formula, space group, system, method, remark, result, measured
CuSbAsTe, "R-3m, No. 166", -, r2SCAN+rVV10, -, density of states at the Fermi level with spin-orbit coupling 0.35 per eV per atom, -
TiW4Si10, "I4/mmm, No. 139", -, r2SCAN, -, Fermi-level DOS projected onto Ti 3d orbitals (per eV per Ti atom) 0.82; Fermi-level DOS projected onto W 5d orbitals (per eV per W atom) 0.25; Fermi-level DOS projected onto Si 3p orbitals (per eV per Si atom) 0.050, -
CuO, Pbcm, -, r2SCAN+U, -, "highest magnetic moment on any atom 0.64 Bohr magnetons; magnetic polarization J 0.00 T; lowest energy among non-FM spin configurations, referenced to FM -59 meV per magnetic atom", "CuO (phase not stated): ordered moment = 0.68 μB (for Cu, very low temperature)"
BaFBr, P4/nmm, on the lattice of BaFCl, TPSS, -, orientationally averaged effective hole mass (harmonic average) 1.016 m₀, -
germanium dioxide (10-10) [P3121] on top of potassium phosphide (0001) [P63/mmc], -, -, r2SCAN+rVV10, -, shortest nearest-neighbor distance across the interface 2.49 Å; interface dipole (ID) 2.42 eV, -
Ni3S2, "R32, No. 155", -, HSE06+D3, D3 may have made this false, Debye characteristic temperature 462 K, -
ScAl3O6, "Cm, No. 8", -, r2SCAN, -, mass density 3.59 g/cm^3; formation energy with respect to competing phases 60 meV atom⁻¹; cohesive energy per atom 6.57 eV per atom, -
Pt3STe3Se2, R3, -, LDA, doubtful: it includes the strain energy of another functional's geometry, enthalpy of mixing ΔH_mix from the R3 end members Pt3SSe5 and Pt3STe5 6.352 meV atom⁻¹, -